Simulation summary

Within r2SCAN+U, BiCu2O6P [Pnma, No. 62] is found to have a number of electrons in occupied 3p states per P atom of 1.1, a barycentre of the filled part of the P 3p band referenced to the valence band edge E_v of -5.52 eV, a number of electrons in occupied 2p states per O atom of 5.1 and a barycentre of the filled part of the O 2p band referenced to the valence band edge E_v of -3.18 eV.
Y3Si2 [P4/mbm] was studied in r²SCAN, where its maximum local moment m_max equals 0.12 μ_B, its magnetization equals 0.07 T, its magnitude of the spin polarization at the Fermi level equals 16 % and its E(lowest non-FM order) − E(FM) equals 6 meV per magnetic atom.
Within r²SCAN, In8CaLi4 [I4/mmm, No. 139] is found to have an interband imaginary permittivity ε″ at 0.5 eV of 107, an interband imaginary permittivity ε″ at 0.75 eV of 66, an interband imaginary permittivity ε″ at 1 eV of 55, an interband imaginary permittivity ε″ at 1.25 eV of 53, an interband imaginary permittivity ε″ at 1.5 eV of 34 and an interband imaginary permittivity ε″ at 2 eV of 23.
Cd2Li2CsF7 [Imm2, No. 44] was studied in r2SCAN shifted to the HSE06 gap, where its absorption threshold for vertical transitions at α = 1 μm⁻¹ equals 6.98 eV, its theoretical optical absorption onset relative to E_g equals 1.37 eV, its absorption threshold for vertical transitions at α = 10 μm⁻¹ equals 7.51 eV, its direct optical absorption coefficient α at λ = 589 nm equals 0.00 per μm and its ideal solar cell efficiency for a 0.5 μm thick absorber with direct absorption only equals 0.0 %.
Within r²SCAN, Y2CuGe4 [Amm2] is found to have an average net Bader charge per Y atom of 1.67 e, an average net Bader charge per Cu atom of -0.40 e and an average net Bader charge per Ge atom of -0.73 e.
Within r²SCAN, Al4PAs3 [Amm2, No. 38] is found to have a formation energy per atom of -0.66 eV atom⁻¹.
Within r²SCAN, RhOs2CeB2 [Cmmm, No. 65] is found to have a formation energy per atom of -0.55 eV atom⁻¹.
Sr3MgIn [Cmcm] was studied in r2SCAN+rVV10, where its G-modulus equals 15 GPa and its E equals 37 GPa.
LaPd5In2 [Immm] was studied in r²SCAN, where its reflectivity at 450 nm equals 50 %, its reflectivity at 550 nm equals 52 %, its reflectivity at 633 nm equals 52 % and its reflectivity at 650 nm equals 52 %.
Within EAM (force field), Ni4Ti3 [I4/mmm, No. 139] (remark: doubtful: it relaxed to a cell whose proportions differ from the given one's by over 8%) is found to have an elastic stiffness c44 of 83.32 GPa and a Hill-averaged Poisson ratio of 0.353.
Tb2SnS5 [Pbam] (at 600 K) was studied in r²SCAN, where its third- to second-order force ratio F_3/F_2 in percent at classical thermal displacements equals 24, its percentage of the inverse lifetime of heat-carrying phonons due to four-phonon collisions equals 9 and its percentage of lattice thermal conductivity from wave-like tunnelling equals 14.
Within HSE06+BSE, AlAgC4N4 [P-43m, No. 215] is found to have a binding energy of the lowest Q = 0 exciton of 2.044 eV, a lowest bright exciton energy of 3.704 eV and a BSE refractive index at 589 nm of 1.665.
the (120) Sn4AuRb3 surface [Pmmn, No. 59] was studied in r²SCAN (remark: may be polar), where its surface energy σ equals 0.27 J m-2.
Within vdW-DF-C09, Sn5Ge4Si [Imm2, No. 44] (external pressure of 6 GPa) is found to have a theoretical bandgap of 0.00 eV.
Hf7CeO16 [P-1, No. 2] was studied in r²SCAN, where its specific heat at constant volume at 298 K equals 0.279 J/g·K.
Within r2SCAN+rVV10, K2ReBr4F2 [C2/m] is found to have an effective mass of electrons of 10.00 m0.